DFT results

Within optB88-vdW, SiGe (P3m1) is found to have a volume of the conventional unit cell of 133.0 Å³ and a number of formula units Z of 3.

In2GaAs2Sb (I-4m2) was studied in PBEsol, where its unit-cell volume (12 atoms) equals 339.5 Å³ and its volume per atom equals 28.29 Å³.

Within RPBE, Sr2TiMnO6 (P4/mmm) (remark: not the ground state) is found to have a conventional cell volume of 121.2 Å³, a number of atoms in the cell of 10 and a volume per atom of 12.12 Å³.

Within r2SCAN, Ge₃As₄ (I-43d) is found to have a unit-cell volume (Z = 4) of 648.3 Å³ and a volume per atom of 23.15 Å³.

Within r2SCAN+rVV10, VCu₂KS₄ (Ama2) is found to have a volume of the unit cell (32 atoms) of 685.4 Å³.

B₂Al₄N₅P (P3m1) was studied in revTPSS, where its conventional cell volume (12 atoms) equals 123.8 Å³.

Within PBEsol, SrZnGa (Imm2) is found to have a volume of the unit cell (Z = 4) of 272.5 Å³ and a volume per atom of 22.70 Å³.

Within r2SCAN, Bi₂CdO (Pmna) is found to have a volume of the unit cell of 1369 Å³, a number of formula units Z of 14 and a volume per atom of 24.44 Å³.

Within PBEsol, PtSi (P4/nmm) is found to have a volume of the unit cell of 57.34 Å³ and a number of atoms in the cell of 4.

Within r2SCAN+SOC, Ir₃Rh (Fmmm) is found to have a volume of the unit cell (Z = 4) of 225.4 Å³.

2H-WSSe was studied in PBE+D3(BJ), where its unit cell volume (Z = 2) equals 111.1 Å³ and its volume per atom equals 18.52 Å³.

Mn₂CrSi (Fm-3m) was studied in PBEsol, where its unit cell volume (16 atoms) equals 169.5 Å³ and its volume per atom equals 10.60 Å³.

Within PET-OMat-S (machine-learned potential), TiNbSr₂O₆ (P4/mmm) is found to have a cell volume of 130.1 Å³ and a number of formula units Z of 1.

RbCsHOCl (P1) was studied in GAM, where its conventional cell volume equals 143.2 Å³ and its number of formula units Z equals 1.

wolframite-type WMgO₄ (P2/c) was studied in PET-OMAD-S (machine-learned potential), where its volume of the conventional unit cell (12 atoms) equals 131.6 Å³.

IrSrGe₂ (R-3m) was studied in LDA, where its volume of the conventional unit cell (hexagonal axes, Z = 3) equals 241.7 Å³.